Lu2ZrN3 (space group P-3m1)
functional: PET-OMAD-S (machine-learned potential)
lowest zone-centre optic mode frequency (negative when imaginary): 107.7 1/cm

CdCu₂Se₂SnTe₂ (space group C2)
functional: r2SCAN+rVV10
κL along the highest-κ direction at 300 K (r2SCAN, BTE): 4.19 W/(m·K)

Ag2AuNpCl8 (space group P-1)
functional: r2SCAN+rVV10
mean atomic volume: 26 Å3/atom

fluorite calcium fluoride, missing Ca atom
functional: HSE06
remark: the host may rearrange around v_Ca(+1); a lower state of v_Ca(+1) may be missing; the host may rearrange around v_Ca(0)
ε(+1/0) − Ev: 1.12 eV
Ec − ε(+1/0): 8.33 eV

CuO₆RuSr₂ (space group Cm)
functional: r2SCAN
elastic stiffness constant C46: 5.5 GPa

Au₂Cu₈Pt (space group Immm)
functional: r2SCAN
electronic density of states N(EF) with SO coupling: 0.31 per eV per atom

Co₆O₁₁Sr (space group P6₃/mmc), at 600 K
functional: r2SCAN+U
cutoff frequency for 50% of the phonon heat transport: 86 1/cm
cutoff frequency for 90% of the phonon heat transport: 331 1/cm

NS₃Y₄ (space group Cmmm)
functional: HSE06
theoretical bandgap energy: 0.0 eV

FeGa (space group R3̄m), (101̄1) face, terminated by 2 Ga over FeGa₂ and, on the other side, terminated by Fe over Fe₂Ga
functional: r2SCAN
averaged surface energy E_surf: 1.49 J/m2
average isotropic surface stress (positive = tensile): 2.3 N/m

InLa₅Zn₄ (space group P4/mmm)
functional: r2SCAN
net magnetization: 0.015 T
spin polarisation at the Fermi level: 0.0 %

barium cuprate (BaCuO₂) (space group P3₁21)
functional: r2SCAN+U with independent particles and r2SCAN+U's gap, at long wavelengths
independent-particle birefringence Δn in the long-wavelength limit: 0.194
n(0) (IPA): 2.49

UO₂(O₂)·4H₂O (space group C2/c)
functional: r2SCAN+rVV10
shear elastic modulus: 12.9 GPa
Young's modulus (Y): 33.6 GPa
Poisson coefficient: 0.30
calculated density: 3.90 g/cm^3
bulk modulus: 23.6 GPa
elastic anisotropy index Aᵁ: 2.6
experiment: density 3.64 g/cm³ (studtite, calculated from lattice constants, X-ray cell)

Ga₆NNb₁₀ (space group P3̄1m)
functional: r2SCAN
average interband dielectric loss factor ε″ over the 800–2500 nm band: 38

anorthite (CAS2) (space group P1̄)
functional: r2SCAN
average Bader volume of Ca: 12.8 Å3
average Bader volume of Al: 3.5 Å3
average Bader volume of Si: 2.8 Å3
average Bader volume of O: 17.7 Å3

AuSnTe₄ (space group P2/m)
functional: r2SCAN+rVV10
imaginary dielectric function ε2 (interband only) at 0.5 eV: 16
imaginary dielectric function ε2 (interband only) at 0.75 eV: 16
imaginary dielectric function ε2 (interband only) at 1 eV: 17
imaginary dielectric function ε2 (interband only) at 1.25 eV: 20
imaginary dielectric function ε2 (interband only) at 1.5 eV: 20
imaginary dielectric function ε2 (interband only) at 2 eV: 14

CoS₃TlZr (space group P2₁/m)
functional: r2SCAN
max. atomic-sphere spin moment ms: 1.75 Bohr magnetons